Computed values

r2SCAN+rVV10 run on Bi2GeO5 (Cmc21) finished: ΔEf = -1.59 eV per atom
DFT (r2SCAN) run on MnNi5 (#65), [100]–[010] shear strain: +1.12% finished: N(E) within ~0.2 eV of EF = 0.669 states/eV per atom, near-EF spin polarization = -55.21 %, largest single-site spin moment (m_max) = 3.617 Bohr magnetons, ΔE vs. the undeformed cell = 0.627 meV atom⁻¹, shear stress τ = 1.618 GPa
hybrid DFT (HSE06) run on Cs2NaMnF6 (#139) finished: largest absolute integrated magnetization in any Mn atomic sphere = 3.32 Bohr magnetons
r2SCAN+rVV10 run on glassy ZrO2-Ta2O5-HfO2 (molar ratio 70.5:13.6:15.9) (remark: a learned potential made the glass; this method failed its lab check; its conductivities tend to be low) finished: Allen–Feldman κ at 600 K = 1.09 W m-1 K-1
r2SCAN+rVV10 run on NH4SmHP3O10 (#2) finished: effective mass of holes at an angle of 16° to [1−11] = 4.0 m_0, effective mass of holes at an angle of 11° to [10−1] = 5.9 m_0, hole effective mass at 13° from the b axis = 18 m_0
DFT (r2SCAN) run on ZrCuGeSb (#129) finished: ε2^inter(0.5 eV) = 52, ε2^inter(0.75 eV) = 36, ε2^inter(1 eV) = 29, ε2^inter(1.25 eV) = 24, ε2^inter(1.5 eV) = 23, ε2^inter(2 eV) = 19
DFT (r2SCAN) run on La2Ir3PtGa4 (P-4m2) finished: Ir–Ga nearest-neighbor distance = 2.51 Å, Pt–Ga nearest-neighbor distance = 2.52 Å, La–Ir nearest-neighbor distance = 3.26 Å
DFT (r2SCAN) run on RaReH9 (P63/mmc) finished: ΔEf = -0.33 eV per atom
r2SCAN+U run on Rb4PuO5 (#87) finished: energy above the convex hull = 6 meV atom⁻¹, density = 4.73 g/cc
DFT (r2SCAN) run on Cs2B12H12 (#202), T/K = 300 finished: third-order anharmonic force in classically sampled thermal configurations as a percent of the harmonic force = 16
DFT (r2SCAN) run on MgZrAu (P-62m) finished: electric field gradient Vzz at Mg = 0.22 ×10²¹ V/m², η of the EFG at Mg = 0.19, magnitude of e²qQ/h at the Mg site = 1.07 MHz, highest ν_NQR(Mg) = 0.320 MHz, electric field gradient Vzz at Zr = 5.62 ×10²¹ V/m², η of the EFG at Zr = 0.81
r2SCAN with spin–orbit coupling run on CoRh2Zn (P4/mmm) finished: m_orb(Co) for M ∥ a = 0.070 Bohr magnetons
r2SCAN shifted to the HSE06 gap run on Mn(IO3)2 (#4) finished: index of refraction along b at a wavelength of 589 nm = 1.91, 589 nm refractive index along an indicatrix axis inclined at 12° to a = 2.16, n at 589 nm along the indicatrix axis 12° from the crystallographic c axis = 2.18
DFT (r2SCAN) run on K2CN2 (#12) finished: wavenumber ν̃ of the most intense IR line = 2013 1/cm, absolute infrared intensity of the most intense band = 1957 km/mol, total intensity of the IR-active modes = 2587 km/mol, wavenumber of the highest-lying longitudinal polar phonon = 2098 1/cm
DFT (PBEsol) run on Ag2CuSiTe4 (#121), uniaxial strain ∥ [001]: +3% finished: lowest optical phonon frequency at Γ (imaginary shown as negative) = 47.33 1/cm
r2SCAN+rVV10 run on Ba2OTe (P4/nmm) finished: electric field gradient Vzz at O = -1.38 ×10²¹ V/m², η of the EFG at O = 0.00, magnitude of e²qQ/h at the O site = 0.856 MHz, highest ν_NQR(O) = 0.257 MHz, electric field gradient Vzz at Te = -1.73 ×10²¹ V/m², η of the EFG at Te = 0.00